With r²SCAN, we obtain for La2Bi4O9 (C2) an electron density of states mass of 2.8 m_e, an effective density of conduction states at 300 K of 1.2e+20 per cm³, a distance to the next conduction band of 0.75 eV, a hole mass of 2.3 m_e, a hole density of states mass of 4.7 m_e and an effective density of valence states at 300 K of 2.5e+20 per cm³.

With r²SCAN+rVV10, we obtain for LiCa2AcSe4 (P2/m, monoclinic) an electron density of states mass of 0.66 m_e, an effective density of conduction states at 300 K of 1.4e+19 per cm³, a distance to the next conduction band of 1.82 eV, a hole mass of 1.1 m_e, a hole density of states mass of 1.3 m_e and an effective density of valence states at 300 K of 3.9e+19 per cm³.

Calculations on C6H8Br2HgN2 (P-1, triclinic) with r²SCAN+rVV10 yield an electron density of states mass of 6.9 m_e, an effective density of conduction states at 300 K of 4.6e+20 per cm³, a distance to the next conduction band of 0.01 eV, a hole mass of 2.0 m_e, a hole density of states mass of 2.6 m_e and an effective density of valence states at 300 K of 1.1e+20 per cm³.

With r²SCAN, we obtain for CaY2F8 (Cm, monoclinic) an electron density of states mass of 1.1 m_e, an effective density of conduction states at 300 K of 2.8e+19 per cm³, a distance to the next conduction band of 0.71 eV, a hole mass of 6.7 m_e, a hole density of states mass of 10 m_e and an effective density of valence states at 300 K of 8.2e+20 per cm³.

Calculations on C12H14AgN7O3 (C2/c, monoclinic) with r²SCAN+rVV10 yield an electron density of states mass of 13 m_e, an effective density of conduction states at 300 K of 1.2e+21 per cm³, a distance to the next conduction band of 0.00 eV, a hole mass of 1.8 m_e, a hole density of states mass of 1.7 m_e and an effective density of valence states at 300 K of 5.5e+19 per cm³.

With r²SCAN, we obtain for Cs4(O2)6Cl (Im-3, cubic) an electron density of states mass of 2.8 m_e, an effective density of conduction states at 300 K of 1.2e+20 per cm³, a distance to the next conduction band of its spin of 0.01 eV, a distance to the conduction bottom of the other spin of 0.63 eV, a hole mass of 2.5 m_e and a hole density of states mass of 2.8 m_e.

With r²SCAN, we obtain for BiGa2BO6 (C2/c) an electron density of states mass of 3.1 m_e, an effective density of conduction states at 300 K of 1.4e+20 per cm³, a distance to the next conduction band of 0.99 eV, a hole mass of 2.8 m_e, a hole density of states mass of 4.4 m_e and an effective density of valence states at 300 K of 2.3e+20 per cm³.

Calculations on ordered NaBa0.5Ca0.5Cl3 (R3, rhombohedral) with r²SCAN+rVV10 yield an electron density of states mass of 0.46 m_e, an effective density of conduction states at 300 K of 8e+18 per cm³, a distance to the next conduction band of 0.84 eV, a hole mass of 8.9 m_e, a hole density of states mass of 10 m_e and an effective density of valence states at 300 K of 8.2e+20 per cm³.

With r²SCAN+rVV10, we obtain for RbPbBr3 (Cmcm, orthorhombic) an electron density of states mass of 1.0 m_e, an effective density of conduction states at 300 K of 2.5e+19 per cm³, a distance to the next conduction band of 0.00 eV, a hole mass of 0.73 m_e, a hole density of states mass of 1.2 m_e and an effective density of valence states at 300 K of 3.3e+19 per cm³.

Calculations on C10H8HgI2N2S2 (C2/c, monoclinic) with r²SCAN+rVV10 yield an electron density of states mass of 6.3 m_e, an effective density of conduction states at 300 K of 4e+20 per cm³, a distance to the next conduction band of 0.00 eV, a hole mass of 2.2 m_e, a hole density of states mass of 7.3 m_e and an effective density of valence states at 300 K of 4.9e+20 per cm³.

With r²SCAN, we obtain for SrCa2F6 (I4/mmm) an electron density of states mass of 0.60 m_e, an effective density of conduction states at 300 K of 1.2e+19 per cm³, a distance to the next conduction band of 1.10 eV, a hole mass of 2.8 m_e, a hole density of states mass of 7.7 m_e and an effective density of valence states at 300 K of 5.3e+20 per cm³.

Calculations on LiPbYS3 (C2/m, monoclinic) with r²SCAN yield an electron density of states mass of 0.45 m_e, an effective density of conduction states at 300 K of 7.6e+18 per cm³, a distance to the next conduction band of 0.70 eV, a hole mass of 0.41 m_e, a hole density of states mass of 0.46 m_e and an effective density of valence states at 300 K of 7.8e+18 per cm³.

Calculations on CdSeCl (P2/m, monoclinic) with r²SCAN+rVV10 yield an electron density of states mass of 0.70 m_e, an effective density of conduction states at 300 K of 1.5e+19 per cm³, a distance to the next conduction band of 1.19 eV, a hole mass of 0.69 m_e, a hole density of states mass of 1.5 m_e and an effective density of valence states at 300 K of 4.5e+19 per cm³.

Calculations on NiNbO4 (P2/c, monoclinic) with r²SCAN+U yield an electron density of states mass of 1.7 m_e, an effective density of conduction states at 300 K of 5.3e+19 per cm³, a distance to the next conduction band of its spin of 0.38 eV, a distance to the conduction bottom of the other spin of 1.80 eV, a hole mass of 2.5 m_e and a hole density of states mass of 2.5 m_e.

With r²SCAN, we obtain for Fr2RuF6 (P-3m1, trigonal) an electron density of states mass of 16 m_e, an effective density of conduction states at 300 K of 1.6e+21 per cm³, a distance to the next conduction band of its spin of 0.03 eV, a hole mass of 50 m_e, a hole density of states mass of 18 m_e and an effective density of valence states at 300 K of 1.8e+21 per cm³.

Calculations on Sr2GeI6 (R-3m, rhombohedral) with r²SCAN+rVV10 yield an electron density of states mass of 0.65 m_e, an effective density of conduction states at 300 K of 1.3e+19 per cm³, a distance to the next conduction band of 0.77 eV, a hole mass of 1.5 m_e, a hole density of states mass of 2.7 m_e and an effective density of valence states at 300 K of 1.1e+20 per cm³.

With r²SCAN, we obtain for In3TaO7 (P-1, triclinic) an electron density of states mass of 0.30 m_e, an effective density of conduction states at 300 K of 4.1e+18 per cm³, a distance to the next conduction band of 1.91 eV, a hole mass of 2.6 m_e, a hole density of states mass of 5.9 m_e and an effective density of valence states at 300 K of 3.6e+20 per cm³.

Calculations on C13H13AgN4O3S (P-1, triclinic) with r²SCAN+rVV10 yield an electron density of states mass of 6.9 m_e, an effective density of conduction states at 300 K of 4.5e+20 per cm³, a distance to the next conduction band of 0.00 eV, a hole mass of 23 m_e, a hole density of states mass of 11 m_e and an effective density of valence states at 300 K of 9e+20 per cm³.

With r²SCAN, we obtain for BaAgZnF6 (C2, monoclinic) an electron density of states mass of 9.7 m_e, an effective density of conduction states at 300 K of 7.6e+20 per cm³, a distance to the next conduction band of its spin of 3.59 eV, a distance to the conduction bottom of the other spin of 3.43 eV, a hole mass of 17 m_e and a hole density of states mass of 8.9 m_e.

With r²SCAN+rVV10, we obtain for AgZn2AlTe4 (I-42m) an electron density of states mass of 0.13 m_e, an effective density of conduction states at 300 K of 1.2e+18 per cm³, a distance to the next conduction band of 0.72 eV, a hole mass of 0.57 m_e, a hole density of states mass of 0.79 m_e and an effective density of valence states at 300 K of 1.8e+19 per cm³.

Calculations on AgGa3As2Se2 (P-4m2, tetragonal) with r²SCAN yield an electron density of states mass of 0.068 m_e, an effective density of conduction states at 300 K of 4.4e+17 per cm³, a distance to the next conduction band of 1.14 eV, a hole mass of 0.67 m_e, a hole density of states mass of 1.5 m_e and an effective density of valence states at 300 K of 4.6e+19 per cm³.

Calculations on C12H20MgN2 (P-1, triclinic) with r²SCAN+rVV10 yield an electron density of states mass of 6.3 m_e, an effective density of conduction states at 300 K of 4e+20 per cm³, a distance to the next conduction band of 0.07 eV, a hole mass of 13 m_e, a hole density of states mass of 8.8 m_e and an effective density of valence states at 300 K of 6.6e+20 per cm³.

With r²SCAN+rVV10, we obtain for tetragonal K2SnCl6 (P4/mnc) an electron density of states mass of 0.60 m_e, an effective density of conduction states at 300 K of 1.2e+19 per cm³, a distance to the next conduction band of 0.82 eV, a hole mass of 2.6 m_e, a hole density of states mass of 5.6 m_e and an effective density of valence states at 300 K of 3.4e+20 per cm³.

With r²SCAN, we obtain for BaCa2O3 (P-3m1, trigonal) an electron density of states mass of 1.5 m_e, an effective density of conduction states at 300 K of 4.4e+19 per cm³, a distance to the next conduction band of 2.38 eV, a hole mass of 1.6 m_e, a hole density of states mass of 1.6 m_e and an effective density of valence states at 300 K of 5.2e+19 per cm³.

Calculations on hexagonal Gd2O3 (P-3m1) with r²SCAN yield an electron density of states mass of 3.3 m_e, an effective density of conduction states at 300 K of 1.5e+20 per cm³, a distance to the next conduction band of its spin of 0.21 eV, a hole mass of 1.9 m_e, a hole density of states mass of 2.1 m_e and an effective density of valence states at 300 K of 7.5e+19 per cm³.

With r²SCAN, we obtain for Ba2HfF8 (Pnma) an electron density of states mass of 8.1 m_e, an effective density of conduction states at 300 K of 5.8e+20 per cm³, a distance to the next conduction band of 0.00 eV, a hole mass of 40 m_e, a hole density of states mass of 28 m_e and an effective density of valence states at 300 K of 3.6e+21 per cm³.

With r²SCAN, we obtain for LaAuO2 (R-3m, rhombohedral) an electron density of states mass of 1.2 m_e, an effective density of conduction states at 300 K of 3.4e+19 per cm³, a distance to the next conduction band of 1.80 eV, a hole mass of 1.8 m_e, a hole density of states mass of 5.6 m_e and an effective density of valence states at 300 K of 3.3e+20 per cm³.

Calculations on Fr2Np2O7 (C2/m, monoclinic) with r²SCAN yield an electron density of states mass of 7.1 m_e, an effective density of conduction states at 300 K of 4.7e+20 per cm³, a distance to the next conduction band of its spin of 0.12 eV, a hole mass of 22 m_e, a hole density of states mass of 19 m_e and an effective density of valence states at 300 K of 2.1e+21 per cm³.

Calculations on TeSe2 (C2, monoclinic) with r²SCAN+rVV10 yield an electron density of states mass of 0.25 m_e, an effective density of conduction states at 300 K of 3.2e+18 per cm³, a distance to the next conduction band of 1.56 eV, a hole mass of 0.31 m_e, a hole density of states mass of 1.9 m_e and an effective density of valence states at 300 K of 6.4e+19 per cm³.

With r²SCAN+rVV10, we obtain for FrMg4Sb3 (P4/mmm, tetragonal) an electron density of states mass of 0.33 m_e, an effective density of conduction states at 300 K of 4.8e+18 per cm³, a distance to the next conduction band of 0.80 eV, a hole mass of 1.1 m_e, a hole density of states mass of 2.3 m_e and an effective density of valence states at 300 K of 8.9e+19 per cm³.

With r²SCAN, we obtain for Rb3La(PO4)2 (P-3m1) an electron density of states mass of 22 m_e, an effective density of conduction states at 300 K of 2.6e+21 per cm³, a distance to the next conduction band of 0.00 eV, a hole mass of 12 m_e, a hole density of states mass of 21 m_e and an effective density of valence states at 300 K of 2.4e+21 per cm³.

With r²SCAN+rVV10, we obtain for C11H12N2O4S (P-1) an electron density of states mass of 2.9 m_e, an effective density of conduction states at 300 K of 1.2e+20 per cm³, a distance to the next conduction band of 0.45 eV, a hole mass of 9.2 m_e, a hole density of states mass of 7.1 m_e and an effective density of valence states at 300 K of 4.7e+20 per cm³.